First-principles data

ScGeSi (Cmcm) by r²SCAN -> 3p orbital population per Si atom (occupied states) 2.9, E_F-referenced center of mass of the occupied Si 3p partial DOS -3.30 eV
RhIrAs6 (C2/m, #12) by r²SCAN -> 4p orbital population per As atom (occupied states) 3.3, E_F-referenced center of mass of the occupied As 4p partial DOS -4.45 eV
Ti8Bi (I4/mmm, #139) by r²SCAN -> 3d orbital population per Ti atom (occupied states) 2.9, E_F-referenced center of mass of the occupied Ti 3d partial DOS -1.15 eV, 6s orbital population per Bi atom (occupied states) 1.7, E_F-referenced center of mass of the occupied Bi 6s partial DOS -11.97 eV, 6p orbital population per Bi atom (occupied states) 3.9, E_F-referenced center of mass of the occupied Bi 6p partial DOS -3.76 eV
BaMgPdGa2 (Imm2) by r²SCAN -> 4p orbital population per Ga atom (occupied states) 2.7, E_F-referenced center of mass of the occupied Ga 4p partial DOS -2.15 eV
Sc6As5S (C2/m, #12) by r²SCAN -> 3p orbital population per S atom (occupied states) 4.8, E_F-referenced center of mass of the occupied S 3p partial DOS -4.88 eV
Pd9Sb2Te (P4/mmm) by r²SCAN -> 5s orbital population per Te atom (occupied states) 1.8, E_F-referenced center of mass of the occupied Te 5s partial DOS -12.20 eV, 5p orbital population per Te atom (occupied states) 4.0, E_F-referenced center of mass of the occupied Te 5p partial DOS -4.73 eV
half-Heusler TiCoSb by r²SCAN -> 3d orbital population per Ti atom (occupied states) 2.9, band center ε_3d − E_VBM of occupied Ti states -1.47 eV, 3d orbital population per Co atom (occupied states) 8.1, band center ε_3d − E_VBM of occupied Co states -1.35 eV, 5s orbital population per Sb atom (occupied states) 1.5, band center ε_5s − E_VBM of occupied Sb states -9.91 eV
Ag2BiGeSe4 (Pmn21, #31) by r2SCAN+rVV10 -> 4s orbital population per Ge atom (occupied states) 1.4, E_F-referenced center of mass of the occupied Ge 4s partial DOS -10.28 eV, 4p orbital population per Ge atom (occupied states) 2.2, 4p orbital population per Se atom (occupied states) 4.5, E_F-referenced center of mass of the occupied Se 4p partial DOS -3.82 eV
LaAgAuSn (F-43m, #216) by r²SCAN -> 5d orbital population per Au atom (occupied states) 9.6, E_F-referenced center of mass of the occupied Au 5d partial DOS -4.76 eV, 5s orbital population per Sn atom (occupied states) 1.5, E_F-referenced center of mass of the occupied Sn 5s partial DOS -7.42 eV, 5p orbital population per Sn atom (occupied states) 2.9, E_F-referenced center of mass of the occupied Sn 5p partial DOS -2.73 eV
C3H6AgClN4 (Pnma, #62) by r2SCAN+rVV10 -> 4d orbital population per Ag atom (occupied states) 9.8, band center ε_4d − E_VBM of occupied Ag states -2.35 eV, 2p orbital population per C atom (occupied states) 2.9, band center ε_2p − E_VBM of occupied C states -5.69 eV, 2p orbital population per N atom (occupied states) 2.6, band center ε_2p − E_VBM of occupied N states -5.44 eV
LaHfRh2 (Cmcm, #63) by r²SCAN -> 4d orbital population per Rh atom (occupied states) 8.3, E_F-referenced center of mass of the occupied Rh 4d partial DOS -2.71 eV
natroxalate (Na2C2O4) by r²SCAN -> 2p orbital population per C atom (occupied states) 1.9, band center ε_2p − E_VBM of occupied C states -6.11 eV, 2p orbital population per O atom (occupied states) 4.8, band center ε_2p − E_VBM of occupied O states -2.93 eV
Ag4Zn4In (I4/mmm, #139) by r²SCAN -> 4d orbital population per Ag atom (occupied states) 9.8, E_F-referenced center of mass of the occupied Ag 4d partial DOS -5.34 eV, 3d orbital population per Zn atom (occupied states) 10, E_F-referenced center of mass of the occupied Zn 3d partial DOS -7.91 eV, 5s orbital population per In atom (occupied states) 1.5, E_F-referenced center of mass of the occupied In 5s partial DOS -6.20 eV
Sn5Ge3Br16 (Cm, #8) by r2SCAN+rVV10 -> 4p orbital population per Br atom (occupied states) 5.3, band center ε_4p − E_VBM of occupied Br states -2.38 eV
TiPtAl (P-62m, #189) by r²SCAN -> 3d orbital population per Ti atom (occupied states) 2.8, E_F-referenced center of mass of the occupied Ti 3d partial DOS -2.36 eV, 5d orbital population per Pt atom (occupied states) 8.9, E_F-referenced center of mass of the occupied Pt 5d partial DOS -4.58 eV, 3p orbital population per Al atom (occupied states) 2.5, E_F-referenced center of mass of the occupied Al 3p partial DOS -3.69 eV
LaPt2P2 (P4/nmm, #129) by r²SCAN -> 3p orbital population per P atom (occupied states) 3.5, E_F-referenced center of mass of the occupied P 3p partial DOS -4.80 eV
NaMnIn2Cl5 (Cmc21) by r2SCAN+U+rVV10 -> 3d orbital population per Mn atom (occupied states) 5.2, band center ε_3d − E_VBM of occupied Mn states -3.79 eV, 5s orbital population per In atom (occupied states) 1.9, band center ε_5s − E_VBM of occupied In states -2.14 eV, 5p orbital population per In atom (occupied states) 0.8, 3p orbital population per Cl atom (occupied states) 5.6
YPd3Ge2 (P63/mmc) by r²SCAN -> 4d orbital population per Y atom (occupied states) 2.0, E_F-referenced center of mass of the occupied Y 4d partial DOS -2.64 eV, 4d orbital population per Pd atom (occupied states) 9.3, E_F-referenced center of mass of the occupied Pd 4d partial DOS -3.51 eV, 4s orbital population per Ge atom (occupied states) 1.4, E_F-referenced center of mass of the occupied Ge 4s partial DOS -9.14 eV
CaLaY2Te4 (P2/m, #10) by r2SCAN+rVV10 -> 5p orbital population per Te atom (occupied states) 4.7, E_F-referenced center of mass of the occupied Te 5p partial DOS -4.35 eV
LaCoNi2 (R-3m, #166) by r²SCAN -> 3d orbital population per Ni atom (occupied states) 8.8, E_F-referenced center of mass of the occupied Ni 3d partial DOS -2.17 eV
UTeSe (Pnma) by r2SCAN+rVV10 -> 6d orbital population per U atom (occupied states) 2.4, 5f orbital population per U atom (occupied states) 2.9, E_F-referenced center of mass of the occupied U 5f partial DOS -0.87 eV, 5s orbital population per Te atom (occupied states) 1.7, E_F-referenced center of mass of the occupied Te 5s partial DOS -11.02 eV, 5p orbital population per Te atom (occupied states) 4.2
TiFe6P4 (P-6m2, #187) by r²SCAN -> 3d orbital population per Ti atom (occupied states) 3.0, E_F-referenced center of mass of the occupied Ti 3d partial DOS -2.43 eV, 3d orbital population per Fe atom (occupied states) 6.9, E_F-referenced center of mass of the occupied Fe 3d partial DOS -2.51 eV, 3p orbital population per P atom (occupied states) 3.8, E_F-referenced center of mass of the occupied P 3p partial DOS -5.37 eV
Li4Sn3V5O16 (P1, #1) by r2SCAN+U -> 5s orbital population per Sn atom (occupied states) 0.6, band center ε_5s − E_VBM of occupied Sn states -7.87 eV, 5p orbital population per Sn atom (occupied states) 0.9, band center ε_5p − E_VBM of occupied Sn states -5.60 eV, 3d orbital population per V atom (occupied states) 3.0, band center ε_3d − E_VBM of occupied V states -2.48 eV
CdThF6 (Fm-3m) by r²SCAN -> 4d orbital population per Cd atom (occupied states) 10, band center ε_4d − E_VBM of occupied Cd states -4.29 eV, 6d orbital population per Th atom (occupied states) 1.1, band center ε_6d − E_VBM of occupied Th states -2.11 eV, 5f orbital population per Th atom (occupied states) 0.6, band center ε_5f − E_VBM of occupied Th states -1.49 eV
Rb3Pm2ErO6 (C2/m) by r²SCAN -> 4p orbital population per Rb atom (occupied states) 5.9, band center ε_4p − E_VBM of occupied Rb states -9.95 eV, 5d orbital population per Pm atom (occupied states) 1.3, band center ε_5d − E_VBM of occupied Pm states -1.53 eV, 5d orbital population per Er atom (occupied states) 1.2, band center ε_5d − E_VBM of occupied Er states -1.48 eV
ScZr5Ru4 (P4/mmm, #123) by r²SCAN -> 3d orbital population per Sc atom (occupied states) 1.8, E_F-referenced center of mass of the occupied Sc 3d partial DOS -1.24 eV, 4d orbital population per Zr atom (occupied states) 2.9, E_F-referenced center of mass of the occupied Zr 4d partial DOS -2.61 eV, 4d orbital population per Ru atom (occupied states) 7.4, E_F-referenced center of mass of the occupied Ru 4d partial DOS -2.80 eV
Y2IrGe (P21/m) by r²SCAN -> 4p orbital population per Ge atom (occupied states) 3.1, E_F-referenced center of mass of the occupied Ge 4p partial DOS -2.41 eV
TlYGeTe3 (P21/m, #11) by r2SCAN+rVV10 -> 6s orbital population per Tl atom (occupied states) 1.9, band center ε_6s − E_VBM of occupied Tl states -4.91 eV, 6p orbital population per Tl atom (occupied states) 1.0, 4d orbital population per Y atom (occupied states) 1.9, 4s orbital population per Ge atom (occupied states) 1.7, band center ε_4s − E_VBM of occupied Ge states -7.62 eV
TiNb3Ga4 (Pmn21, #31) by r²SCAN -> 3d orbital population per Ti atom (occupied states) 2.9, E_F-referenced center of mass of the occupied Ti 3d partial DOS -1.38 eV, 4d orbital population per Nb atom (occupied states) 4.3, E_F-referenced center of mass of the occupied Nb 4d partial DOS -2.27 eV, 4s orbital population per Ga atom (occupied states) 1.0, E_F-referenced center of mass of the occupied Ga 4s partial DOS -7.16 eV
C6H6Cl2CuN4 (P-1) by r2SCAN+rVV10 -> 1s orbital population per H atom (occupied states) 0.7, band center ε_1s − E_VBM of occupied H states -6.00 eV, 3p orbital population per Cl atom (occupied states) 5.6, band center ε_3p − E_VBM of occupied Cl states -1.67 eV
ScHfCr4 (F222, #22) by r²SCAN -> 3d orbital population per Sc atom (occupied states) 1.8, E_F-referenced center of mass of the occupied Sc 3d partial DOS -1.46 eV, 5d orbital population per Hf atom (occupied states) 3.1, E_F-referenced center of mass of the occupied Hf 5d partial DOS -1.64 eV, 3d orbital population per Cr atom (occupied states) 5.0, E_F-referenced center of mass of the occupied Cr 3d partial DOS -1.94 eV
Ca2YbSbO6 (Pc, #7) by r²SCAN -> 5d orbital population per Yb atom (occupied states) 1.1, band center ε_5d − E_VBM of occupied Yb states -2.55 eV, 4f orbital population per Yb atom (occupied states) 13, band center ε_4f − E_VBM of occupied Yb states -1.27 eV, 5s orbital population per Sb atom (occupied states) 0.7, band center ε_5s − E_VBM of occupied Sb states -7.32 eV